First-principles data

## In2CS in R3m, #160
PBE results
cell volume V (hexagonal axes): 258.7 Å³
number of formula units Z: 3

## Fe4Co3NiAl8 in Pm-3m, #221
r²SCAN results
cell volume V (Z = 1): 182.3 Å³

## Sr32ScV7N32 in P1
r²SCAN results
cell volume V (72 atoms): 1347 Å³

## Mg2SiSe4 in Fd-3m, #227
PET-MAD-S 1.6 (machine-learned potential) results
cell volume V (56 atoms): 1240 Å³
volume per atom: 22.14 Å³

## zincblende cadmium selenide in F-43m, #216
PET-MAD-S 1.6+D3(BJ) (machine-learned potential) results
cell volume V (Z = 4): 227.0 Å³

## CsScBr3 in P63/mmc, #194
SevenNet-l3i5 (machine-learned potential) results
cell volume V (10 atoms): 347.4 Å³
volume per atom: 34.74 Å³

## TiO2 (titanium dioxide) in P3221, #154
PBEsol results
cell volume V: 177.3 Å³
number of formula units Z: 3

## SbBN2 in P-6m2, #187
rVV10 results
cell volume V: 52.29 Å³
number of atoms in the cell: 4